| Compound | Symmetry | Method | Volume [Å³/atom] |
|---|---|---|---|
| SiGeO4 | I41md | PET-OMAD-S (machine-learned potential) | 9 |